Computed values

According to r2SCAN+rVV10, tetragonal BaBiS2F (P4/nmm, tetragonal) has a cell volume V of 244.5 Å³, a number of formula units Z of 2 and a volume per atom of 24.45 Å³. At the PBE level, triclinic Ti2TaVO8 (P1, triclinic) shows a cell volume (Z = 1) of 132.0 Å³. According to MACE-MPA-0 (machine-learned potential), monoclinic Bi2Sb2Se3Te3 (C2/m, monoclinic) has a volume of the conventional unit cell of 655.9 Å³ and a number of formula units Z of 2. At the PBEsol level, Cd4ZnS5 (R3m) shows a unit cell volume (hexagonal axes) of 706.9 Å³, a number of formula units Z of 3 and a volume per atom of 23.56 Å³. At the r2SCAN level, rhombohedral Mg8Au6Al (R-3, rhombohedral) shows a unit-cell volume (hexagonal axes, 45 atoms) of 880.6 Å³. According to PBEsol, ZnSnSeTe (I-4m2) has a unit cell volume (Z = 4) of 396.4 Å³. At the MACE-MPA-0+D3(BJ) (machine-learned potential) level, hexagonal CdZn2Se3 (P63mc, hexagonal) shows a cell volume (12 atoms) of 296.9 Å³. According to r2SCAN, monoclinic MoFe5 (C2/m, monoclinic) (remark: doubtful) has a unit cell volume (12 atoms) of 146.8 Å³. At the r2SCAN+D4 level, ferruccite (NaBF4) shows a cell volume V (24 atoms) of 275.1 Å³. According to MACE-MPA-0 (machine-learned potential), Pb2RuZrO6 (I4/m) has a unit-cell volume of 273.2 Å³ and a number of atoms in the cell of 20. According to PBE+U, monoclinic Sr2FeIrO6 (C2/m, monoclinic) has a conventional cell volume of 524.4 Å³ and a number of atoms in the cell of 40. At the SevenNet-l3i5 (machine-learned potential) level, tetragonal ZrGeO4 (I41/a, tetragonal) shows a unit cell volume of 260.3 Å³ and a number of formula units Z of 4.